Computed values

r2SCAN+D3(BJ) run on hexagonal indium monotelluride in P-6m2, No. 187 finished: unit cell volume = 287.7 Å³, number of atoms in the cell = 8
PET-OMat-S+D3(BJ) (machine-learned potential) run on P2S3 in Pnma finished: unit cell volume (Z = 4) = 392.8 Å³
r2SCANh run on trigonal Al6GaIn8AgO24 in P3m1, No. 156 finished: unit cell volume = 444.8 Å³, number of atoms in the cell = 40, volume per atom = 11.12 Å³
hybrid DFT (HSE06) run on hexagonal Cu3Ru2Y in P6/mmm, No. 191 finished: unit cell volume (6 atoms) = 91.93 Å³
SevenNet-l3i5 (machine-learned potential) run on orthorhombic ordered Cd0.4Hg0.2Mg0.4S0.8Se0.2 in Imm2, No. 44 finished: unit cell volume = 413.6 Å³, number of atoms in the cell = 20
hybrid DFT (HSE06) run on tetragonal NiTaGe2 in P4/mmm, No. 123 finished: unit cell volume (4 atoms) = 57.98 Å³
PET-OMat-S (machine-learned potential) run on Ga2SSe2 in Immm finished: unit cell volume (Z = 2) = 215.5 Å³, volume per atom = 21.55 Å³
DFT (r2SCAN) run on monoclinic In2CuPd8 in C2/m, No. 12 finished: unit cell volume = 341.2 Å³, number of formula units Z = 2